We ran r²SCAN on Ir3NiMg2Ge4 in #115 and found that its mean Bader basin volume V_Bader of Mg is 6.5 Å^3, its mean Bader basin volume V_Bader of Ni is 13.3 Å^3, its mean Bader basin volume V_Bader of Ir is 25.1 Å^3 and its mean Bader basin volume V_Bader of Ge is 15.5 Å^3. We ran r²SCAN on VMn3Ag3Se8 in #166 and found that its μ_0M_s is 0.48 T and its spin polarization at EF is 99 %. When CrTa2Si6 in #21 is calculated with r²SCAN, the computed band gap including spin-orbit coupling is 0.00 eV. We ran r²SCAN on SnIrFeTi in #216 and found that its density of electronic states at εF is 0.33 per eV per atom. When ZrTiS4 in C2/m is calculated with r2SCAN+rVV10 shifted to the HSE06 gap, the computed onset energy in excess of the band gap Eg is 0.36 eV, the lowest photon energy with direct absorption coefficient α_dir ≥ 10 μm⁻¹ is 1.85 eV, the direct-transition absorption coefficient α(589 nm) is 20 per μm and the limiting efficiency of a 0.5-micrometre-thick solar cell based on the direct absorption spectrum is 24.5 %. When GaIrNiMn in #119 is calculated with r²SCAN, the max. atomic-sphere spin moment ms is 3.66 μB. When TlHgMg2Li4 in #115 is calculated with r²SCAN, the dip position in the reflection spectrum is 580 nm and the reflectance R(λ_dip) is 12 %. We ran r²SCAN on SnAl2Ru3 in #123 and found that its DOS at EF with SOC is 0.70 per eV per atom. We ran r²SCAN on ZnBe2Zr2 in #65 and found that its Zr 4d partial density of states at the Fermi level per eV per Zr atom is 0.84 and its Zn 3d partial density of states at the Fermi level per eV per Zn atom is 0.020. When mobile holes (h⁺) in SnZn2Te4 in #111 is calculated with HSE06+SOC, the maximum power factor divided by relaxation time at room temperature with a Seebeck coefficient magnitude of at least 100 μV/K is 4.2 ×10¹⁰ W/(m K² s) and the maximum power factor divided by relaxation time at 600 K with a Seebeck coefficient magnitude of at least 100 μV/K is 20 ×10¹⁰ W/(m K² s). When ZrHfSrBaO6 in #216 is calculated with r²SCAN (remark: has imaginary modes), the maximum imaginary frequency in the phonon spectrum (given as negative) is -131 cm⁻¹ and the ω_max is 836 cm⁻¹. When Cs2KLuF6 in I4/m is calculated with r²SCAN, the energy above the convex hull is 0.0 meV/atom, the E_coh is 4.77 eV per atom and the ρ_calc is 4.80 g/cc. When melt-quenched amorphous Si–B–P–O (18.5 at.% Si, 10.6 at.% B, 5.1 at.% P and 65.8 at.% O) is calculated with r2SCAN+rVV10 (remark: a learned potential made the glass), the harmonic phonon specific heat at 100 K is 0.277 kJ/(kg K), the harmonic phonon specific heat at 150 K is 0.426 kJ/(kg K), the harmonic phonon specific heat at 200 K is 0.555 kJ/(kg K), the harmonic phonon specific heat at 250 K is 0.666 kJ/(kg K), the harmonic phonon specific heat at room temperature is 0.762 kJ/(kg K) and the harmonic phonon specific heat at 400 K is 0.913 kJ/(kg K). We ran r2SCAN+U on CuCdSnO4 in Imma and found that its enthalpy of formation is -1.45 eV per atom. When MgTe2(100) (Pa-3) with a KAlF4(001) (P4/mbm) overlayer is calculated with r2SCAN+rVV10, the separation work is 0.12 J/m², the shortest interatomic distance across the interface is 3.65 Å and the interface dipole (ID) is -0.01 eV. When SnIr6La12 in #204 is calculated with r²SCAN, the La 5d partial density of states at the Fermi level per eV per La atom is 0.51, the La 4f partial density of states at the Fermi level per eV per La atom is 0.036, the Ir 5d partial density of states at the Fermi level per eV per Ir atom is 0.20, the Sn 5s partial density of states at the Fermi level per eV per Sn atom is 0.002 and the Sn 5p partial density of states at the Fermi level per eV per Sn atom is 0.051. When PuNiSrO6 in #15 (300 K) is calculated with r2SCAN+U, the median mean free path of heat carriers is 26 nm, the median vg of heat-carrying phonons is 2.4 km/s and the median τ of heat-carrying phonons is 11 ps. When the Hg_i defect in BeHgSe2 in #122 (in the growth limit that most favours this defect) is calculated with r2SCAN with HSE06 band edges (remark: further charges may be stable), the defect formation energy ΔHD,q (q = +2, EF = EV) is 0.11 eV, the defect formation energy ΔHD,q (q = 0, EF = EV) is 3.13 eV, the defect formation energy ΔHD,q (q = -1, EF = EV) is 5.30 eV and the defect formation energy ΔHD,q (q = -2, EF = EV) is 7.34 eV. We ran r2SCAN+U+rVV10 on CoWO7Se in #36 and found that its ρ_calc is 5.65 g/cc and its formation energy with respect to competing phases is 36 meV/atom. We ran DD-RSH-CAM on the O_P defect in CuPt-ordered In2AsP and found that its (+/0) thermodynamic transition level above the valence band edge is 0.87 eV and its (+/0) thermodynamic transition level below the conduction band edge is 0.00 eV. We ran r²SCAN on Al5Cu3Sc2 in #36 and found that its mean Bader charge on scandium atoms is 1.50 e, its mean Bader charge on copper atoms is -2.62 e and its mean Bader charge on aluminum atoms is 0.97 e. We ran r²SCAN on hexagonal Laves phase Al2Zr and found that its plasma frequency is 2.1 eV, its square root of the mean-square Fermi velocity is 0.29 ×10⁶ m/s, its logarithmic average phonon frequency ω_log is 24 meV, its coupling-weighted RMS phonon energy is 26 meV, its electron-phonon coupling constant λ times mean square phonon energy is 96 meV² and its phonon energy at which the cumulative electron-phonon coupling λ(ω) reaches half its total is 23 meV. We ran HSE06+SOC on n-type carriers in GaO in #92 and found that its thermopower at 600 K for a doping level of 1e+18 cm⁻³ is -711 μV K⁻¹, its thermopower at 600 K for a doping level of 1e+19 cm⁻³ is -513 μV K⁻¹, its thermopower at 600 K for a doping level of 1e+20 cm⁻³ is -318 μV K⁻¹ and its thermopower at 600 K for a doping level of 1e+21 cm⁻³ is -146 μV K⁻¹. When InAu4MgSc2 in #166 is calculated with r²SCAN, the DOS at EF with SOC is 0.40 per eV per atom.